Computed values

monoclinic AgAu2Al3O6 [No. 12] was studied in r2SCAN, where its total spin moment equals 0.00 μB/formula unit.

Within r2SCAN+rVV10, orthorhombic TaCO4 [No. 71] is found to have a total magnetic moment of 0.00 μB/formula unit.

Within r2SCAN, tetragonal Rb2AuPuO6 [No. 139] is found to have a net moment per formula unit of 0.00 μB.

Within r2SCANh, triclinic Pb2YF7 [No. 1] is found to have a magnetic moment of 0.00 μB/formula unit.

B2 LuPd was studied in revPBE, where its M_tot per f.u. equals 0.00 Bohr magnetons.

tetragonal Zr3Nb5Cu4 [No. 123] was studied in r2SCAN (remark: the magnetic order is undecided), where its magnetic moment equals 0.43 μB/formula unit.

Within LAK, orthorhombic Cs2SiP2 [No. 72] is found to have a magnetic moment of 0.00 μB/formula unit.

L12 CrPd3 was studied in mBEEF, where its net magnetic moment equals 0.00 μB per formula unit.

Hf2RuPdSb2 [I-42d] was studied in PBE, where its total magnetic moment per formula unit equals 0.00 μB.

Ba2In2O4(O2) [Amm2] was studied in r2SCAN, where its magnetic moment equals 0.00 μB per formula unit.

Within WC, CaCe3Se4 [Cmmm] (remark: another spin order may be lower) is found to have a M_tot per f.u. of 2.92 Bohr magnetons.

Within optPBE-vdW, tetragonal Ce2NiRh5B2 [No. 139] (remark: another spin order may be lower) is found to have a magnetic moment of 1.02 μB per formula unit.